DFT results

Compound  Symmetry  Theory  Result
B2 MoW  -  GGA-PBEsol  cell volume V 31.03 Å³; number of formula units Z 1
L12 TaRh3  -  SCAN  volume of the conventional unit cell 56.84 Å³; number of formula units Z 1
ZrTi2Nb6  C2/m  PET-MAD-S 1.6 (machine-learned potential)  unit cell volume 331.8 Å³; number of formula units Z 2
Ba7W16SbO48  P1  r²SCAN+U  volume of the conventional unit cell 1127 Å³; number of atoms in the cell 72; volume per atom 15.65 Å³